Calculated properties

* Ba$_2$Sn$_3$S$_8$ [C2/m, no. 12]: r2SCAN+rVV10 (remark: without LO-TO splitting) top zone-centre optical mode 338 cm⁻¹
* HfAu$_2$Zn [P4/mmm, no. 123]: MACE-MPA-0 (machine-learned potential) compression modulus 117 GPa
* NaLiHgO$_2$ [P4/nmm, no. 129], (001) slab: DFT-r2SCAN surface IP 4.03 eV
* Hf4BN2 [Cmcm], (012) surface: DFT-r2SCAN surface formation energy 2.12 J m⁻²
* Rb$_2$VF$_4$ [I4/mmm, no. 139]: DFT-HSE06 computed E$_g$ (direct) 3.34 eV
* L12 TiPd$_3$, (311) slab, 3.5 Å thick layer: DFT (LDA) computed VBM–CBM gap 0.00 eV
* Ta5W2 [R-3m], (10-14) surface: DFT-r2SCAN surface formation energy 3.14 J m⁻²
* RhIn$_3$ [Cmcm, no. 63]: MACE-MPA-0 (machine-learned potential) atomic volume 21.1 Å3/atom
* La$_4$Ir$_2$Pd [C2/m, no. 12]: DFT-r2SCAN V$_{zz}$(Pd) -12.9 ×10²¹ V/m², asymmetry parameter η of the Pd EFG tensor 0.44, Pd quadrupolar coupling magnitude 206 MHz, position of the highest-frequency peak in the palladium NQR spectrum 59.7 MHz
* amorphous 54HfO$_2$–46TiO$_2$ (mol%): r2SCAN with HSE06's shift (remark: a learned potential made the glass) computed Tauc gap energy E$_T$ 4.248 eV, refractive index at 633 nm 2.229
* Sm$_3$SnN [Pm$\bar{3}$m, no. 221]: DFT-r2SCAN crystal density 8.18 g/cc, decomposition energy (negative if stable) -13 meV/atom, density of states at the Fermi energy 0.55 per eV per atom
* Hf2Zr2CN3 [R-3m]: DFT-r2SCAN rigidity modulus 172 GPa, E 422 GPa